Computed values

With DFT-r2SCAN, we obtain for CaLaNS (R3m, No. 160) an ε<sub>s</sub> of 22.
Calculations on Ba<sub>2</sub>SiTe<sub>5</sub> (Cm, No. 8) with DFT-HSE06 yield a theoretical electronic band gap of 0.8 eV.
Calculations on Br<sub>4</sub>InK (Pnna, No. 52) with r²SCAN and r²SCAN+rVV10 yield an ε<sub>s</sub> of 6.
With r²SCAN with HSE06 band edges, we obtain for N on Ga's site in GaAl2N3 (Cc) a zero-phonon line (ZPL) for electron capture at q = +1 of 2.39 eV, a relaxation energy E<sub>rel</sub> (electron capture, initial charge +1) of 1.02 eV, a mean phonon energy E<sub>ph</sub> for capture of an electron by the +1 charge state of 56 meV, a S (Huang–Rhys, lower bound) for e⁻ capture at q = +1 of 18.1, a classical barrier for nonradiative electron capture in the +1 charge state of 0.46 eV and a PL band maximum ħω_max for radiative capture of a CBM electron in charge state +1 of 1.38 eV.
With r²SCAN+rVV10, we obtain for P63mc MgTe(10-10) on Pmn21 Te2SO7(110) a work of separation (WoS) of 0.610 J/m^2, a smallest cross-interface atomic separation of 1.96 Å and a potential step due to the interface dipole of 0.334 eV.
With vdW-DF-cx, we obtain for Cu<sub>3</sub>Ta (P4/mmm, No. 123) a theoretical electronic band gap of 0.0 eV.
With DFT-HSE06, we obtain for Co<sub>2</sub>Cu<sub>2</sub>Ni (P-1, No. 2) a theoretical electronic band gap of 0.0 eV.
Calculations on CdH<sub>2</sub> (P4<sub>2</sub>/mnm, No. 136) with PBEsol+D3(BJ) yield a cell volume per atom of 11 Å³ per atom.
With r²SCAN+rVV10, we obtain for AuBr<sub>4</sub>Rh (C2/c, No. 15) a number of 5d electrons per gold atom in filled states of 9.6, an occupied Au 5d band center relative to the valence band maximum of -2.07 eV, a number of 4d electrons per rhodium atom in filled states of 7.8, an occupied Rh 4d band center relative to the valence band maximum of -2.03 eV, a number of 4p electrons per bromine atom in filled states of 5.2 and an occupied Br 4p band center relative to the valence band maximum of -2.74 eV.
With BLYP, we obtain for FeMnZn<sub>4</sub> (P4/mmm, No. 123) (+1.6% axial strain along [100] at fixed cross-section) a DOS within ~0.2 eV of E<sub>F</sub> of 0.565 states/eV per atom, a spin polarization P close to the Fermi level of -27.70 % and a largest atomic spin magnetic moment of 2.912 μ_B.
Calculations on La<sub>3</sub>O<sub>8</sub>SrV (Cmcm, No. 63) with DFT-r2SCAN (remark: has imaginary modes; without LO-TO splitting) yield a top zone-centre optical mode of 866 cm⁻¹.
With DFT-HSE06, we obtain for fluorite-type O<sub>2</sub>Sn (remark: doubtful: two programs disagree under PBEsol) a theoretical smallest direct gap of 3.304 eV. In experiments on O2Sn (P42/mnm), the band gap is 3.7 eV (n-type).
With DFT-r2SCAN, we obtain for Au3In (Pmmn) a density of states at the Fermi level of 0.31 per eV per atom.
Calculations on CsKRb2Ca4As4 (I4mm) with PBEsol+D3(BJ) yield an E<sub>form</sub> of -0.9 eV/atom.
Calculations on BClH<sub>4</sub>Na<sub>2</sub> (P4/nbm, No. 125) with DFT-HSE06 yield a theoretical electronic band gap of 7.3 eV.
With r²SCAN+rVV10, we obtain for the interface between titanium nitride (001) and K-terminated potassium magnesium fluoride (001) (cubic perovskite structure) (remark: the interface didn't stay intact; this method failed a lab check: a work of adhesion's change between two substrates) an interfacial cleavage energy of 0.34 J/m^2, an interfacial work of adhesion (bounded above by 2γ of the metal) of 0.34 J/m^2 and a contact angle (CA) of 144 degrees.
With DFT-r2SCAN, we obtain for IrMoRhV (Pmmm, No. 47) a modulus of the molybdenum nuclear quadrupole coupling e²Qq/h of 0.646 MHz, an electric field gradient V<sub>zz</sub> at Rh of 3.44 ×10²¹ V/m² and an EFG asymmetry (Rh) of 0.17.
Calculations on Sc9W4O26 (C2/m) with r²SCAN+U yield a cell volume per atom of 12 Å³ per atom.
With DD-RSH-CAM, we obtain for a vacant Se site in AgLa<sub>3</sub>Se<sub>7</sub>Si (P6<sub>3</sub>, No. 173) (Wyckoff site 6c, atomic coordinates 0.11, 0.59, 0.72) (remark: further charges may be stable) a charge-state transition level (2+/0) referenced to the VBM of 1.39 eV and a charge-state transition level (2+/0) under the CBM of 1.13 eV.
With r²SCAN+rVV10, we obtain for Si<sub>0.69</sub>Mg<sub>0.23</sub>B<sub>0.08</sub>O<sub>1.603</sub>N<sub>0.084</sub> glass (remark: a learned potential made the glass) a density (d) of 2.448 g cm⁻³, a Young's modulus (Y) of 74.541 GPa, an average coordination number of the cations of 4.050, a mean bond length of 1.716 Å and a ΔE<sub>form</sub> of -2.815 eV/atom.
Calculations on AsPdTm (Pnma, No. 62) with DFT-r2SCAN yield a number of 5d electrons per thulium atom in filled states of 2.1, a number of 4d electrons per palladium atom in filled states of 9.2, a barycentre of the filled part of the Pd 4d band referenced to the Fermi energy of -3.65 eV, a number of 4s electrons per arsenic atom in filled states of 1.5, a barycentre of the filled part of the As 4s band referenced to the Fermi energy of -12.16 eV and a number of 4p electrons per arsenic atom in filled states of 3.8.
With DFT-r2SCAN, we obtain for Cd<sub>4</sub>HgS<sub>5</sub> (R3m, No. 160) (remark: signs depend on the cell's orientation) a d<sub>22</sub> (SHG) of -27.1 pm/V, a d<sub>33</sub> (SHG) of 26.3 pm/V and a d<sub>31</sub> (SHG) of -14.9 pm/V.
With r²SCAN+SOC, we obtain for the (10-10) As<sub>2</sub>CuZr<sub>6</sub> surface (P-62m, No. 189) (6.4 Å thick film) a vacuum work function of 3.7 eV.
With DFT-r2SCAN, we obtain for the (10-10) surface of Zr3Ti2Ga3 (P63/mcm) (ending in ZrGa over Zr) a vacuum work function of 3.6 eV.
Calculations on CdCsErTe<sub>3</sub> (Cmcm, No. 63) with r²SCAN+rVV10 yield a G-modulus of 15.1 GPa, a Young's modulus (Y) of 37.0 GPa, a lateral contraction ratio ν of 0.23, a theoretical density of 6.04 g cm⁻³, a bulk modulus of elasticity of 21.2 GPa and a universal elastic anisotropy index of 0.87. Measurements on it find a density of 6.016 g/cm³ (orthorhombic, X-ray density).
Calculations on zinc-blende MgSe with r²SCAN+rVV10 yield a theoretical density of 3.29 g cm⁻³ and a crystal binding energy relative to isolated atoms of 3.71 eV/atom. When MgSe (phase not stated) is measured, the cohesive energy is 662 kJ/mol (heats of formation). When MgSe (rock salt, Fm-3m) is measured, the density is 4.21 g/cm³.
Calculations on MnS<sub>8</sub>V<sub>3</sub> (P6<sub>3</sub>mc, No. 186) (evaluated at temperature T = 300 K) with DFT-r2SCAN yield an a-axis lattice thermal conductivity of 3.9 W/(m·K), a κ<sub>ph</sub> ∥ b of 3.9 W/(m·K) and a LTC along the c-axis of 4.1 W/(m·K).
With DFT-r2SCAN, we obtain for LiN<sub>4</sub>Zr<sub>3</sub> (Pm-3m, No. 221) an E<sub>form</sub> of -1.7 eV/atom.
Calculations on C15 Co<sub>2</sub>Pu with DFT-r2SCAN yield a number of 6d electrons per plutonium atom in filled states of 2.8, a barycentre of the filled part of the Pu 6d band referenced to the Fermi energy of -3.03 eV, a number of 5f electrons per plutonium atom in filled states of 5.4, a barycentre of the filled part of the Pu 5f band referenced to the Fermi energy of -1.16 eV, a number of 3d electrons per cobalt atom in filled states of 7.7 and a barycentre of the filled part of the Co 3d band referenced to the Fermi energy of -2.48 eV.
With r²SCAN with HSE06 band edges, we obtain for a La-for-Hf substitution in o-HfO<sub>2</sub> (Pca2<sub>1</sub>, No. 29) a number of unpaired electrons in the +1 charge state of 0.00, a number of unpaired electrons in the 0 charge state of 1 and a number of unpaired electrons in the -1 charge state of 0.00.
Calculations on CeSn<sub>3</sub> (Pm-3m, No. 221) with DFT-r2SCAN yield an average Bader charge of Ce of 1.31 e and an average Bader charge of Sn of -0.44 e.
With WC, we obtain for RuTa (P4/mmm, No. 123) (ε_[001] = -1.5%, uniaxial) a DOS within ~0.2 eV of E<sub>F</sub> of 1.025 states/eV per atom and a mean magnitude of the group velocity on the Fermi surface of 4.645 10⁵ m/s.